DFT results

With DFT-PBE, we obtain for Cd₂TiGeO₆ (space group R3) a volume of the unit cell (hexagonal axes, Z = 3) of 361.7 Å³.

With DFT-r2SCAN, we obtain for Ag₈Pb (space group I4/mmm) a volume of the unit cell (Z = 2) of 332.8 Å³.

With DFT-r2SCAN, we obtain for BaAg₂ (space group P6/mmm) a volume of the unit cell of 89.22 Å³, a number of formula units Z of 1 and a volume per atom of 29.74 Å³.

With r2SCAN+rVV10, we obtain for NaBeSnF₇ (space group P2₁/c) a volume of the unit cell of 652.0 Å³ and a number of atoms in the cell of 40.

Calculations on In₃AsSb₂ (space group P3m1) with PET-MAD-S 1.6 (machine-learned potential) yield a volume of the unit cell of 196.2 Å³ and a number of formula units Z of 1.

Calculations on CaBi₂ (space group Cmcm) with rev-vdW-DF2 yield a volume of the unit cell of 367.2 Å³ and a number of formula units Z of 4.

Calculations on Cs2TaBr6 (space group Fm-3m) with PET-MAD-S 1.6 (machine-learned potential) yield a volume of the unit cell of 1256 Å³, a number of formula units Z of 4 and a volume per atom of 34.88 Å³.

Calculations on rutile GeO₂ (space group P4₂/mnm) with PBE+D3 yield a volume of the unit cell of 57.96 Å³ and a number of atoms in the cell of 6.

With rev-vdW-DF2, we obtain for MoSi2-type Ti2Zn (space group I4/mmm) a volume of the unit cell of 95.88 Å³ and a number of formula units Z of 2.

With DFT-PBEsol, we obtain for Nb₃CrN₄ (space group C2/m) (remark: not the ground state) a volume of the unit cell (16 atoms) of 160.6 Å³ and a volume per atom of 10.03 Å³.

With mBEEF, we obtain for Sr₂SnAgN (space group P4/mmm) a volume of the unit cell of 126.4 Å³, a number of atoms in the cell of 5 and a volume per atom of 25.27 Å³.

With rVV10, we obtain for L12 TiPd₃ a volume of the unit cell of 61.65 Å³ and a number of atoms in the cell of 4.

With SCAN+rVV10, we obtain for BaSrPd₂As₂ (space group P3̄m1) a volume of the unit cell of 146.6 Å³ and a number of atoms in the cell of 6.

With PET-OMat-S (machine-learned potential), we obtain for PdSb (space group Cmcm) a volume of the unit cell of 168.5 Å³ and a number of atoms in the cell of 8.

With DFT-PBEsol, we obtain for MnBe₅Te₆ (space group Cm) a volume of the unit cell of 557.3 Å³ and a number of formula units Z of 2.

With DFT-PBEsol, we obtain for InS (space group P63mc) a volume of the unit cell of 106.7 Å³ and a number of atoms in the cell of 4.

Calculations on Ce₂RhPt₄Si₃ (space group P4/nmm) with DFT-r2SCAN yield a volume of the unit cell of 356.8 Å³, a number of atoms in the cell of 20 and a volume per atom of 17.84 Å³.

With DFT-HSE06, we obtain for yavapaiite-type BaGe(PO4)2 (space group C2/m) a volume of the unit cell of 316.6 Å³ and a number of atoms in the cell of 24.

Calculations on cubic ZrO₂ (space group Fm3̄m) with DFT-PBEsol yield a volume of the unit cell (12 atoms) of 129.9 Å³.

With DFT-r2SCAN, we obtain for CaCP₂ (space group R3̄m) a volume of the unit cell (hexagonal axes, Z = 3) of 324.4 Å³.

Calculations on MgO (space group P6₃/mmc) with DFT-PBEsol yield a volume of the unit cell (Z = 2) of 71.67 Å³.

Calculations on Ca₂MgO₃ (space group P3̄m1) with rigid-ion Morse (force field) yield a volume of the unit cell of 73.42 Å³ and a number of atoms in the cell of 6.

With DFT-r2SCAN, we obtain for TlBa₂TaO₆ (space group I4/m) a volume of the unit cell (Z = 2) of 299.0 Å³.

Calculations on InSiP (space group Imm2) with r2SCAN+rVV10 yield a volume of the unit cell (Z = 4) of 280.9 Å³ and a volume per atom of 23.41 Å³.

With DFT-r2SCAN, we obtain for NiPt₃Zn₄ (space group P2/m) a volume of the unit cell (Z = 1) of 108.9 Å³.

With r2SCAN+rVV10, we obtain for RbCrSnS₄ (space group Pm) a volume of the unit cell (7 atoms) of 177.1 Å³.

With DFT-r2SCAN, we obtain for Zr₂Cu₈Be₉ (space group R3̄m) a volume of the unit cell (hexagonal axes) of 622.4 Å³, a number of atoms in the cell of 57 and a volume per atom of 10.92 Å³.

Calculations on CaSnTe2 (space group P4/mmm) with DFT-r2SCAN yield a volume of the unit cell (Z = 1) of 130.4 Å³.

Calculations on P₄O₆ (space group Fd3̄m) with r2SCAN+D4 yield a volume of the unit cell (80 atoms) of 1364 Å³.

With DFT-r2SCAN, we obtain for Ba₄Mn₂TaSbO₁₁F (space group Cmc2₁) a volume of the unit cell of 1145 Å³, a number of atoms in the cell of 80 and a volume per atom of 14.31 Å³.

With SevenNet-0 (machine-learned potential), we obtain for PdNi6Cu3Sn2 (space group P-3m1) a volume of the unit cell (12 atoms) of 154.9 Å³.

With MACE-MPA-0 (machine-learned potential), we obtain for Ca₃PbAg₄Bi₄ (space group Cm) a volume of the unit cell (Z = 2) of 660.8 Å³ and a volume per atom of 27.53 Å³.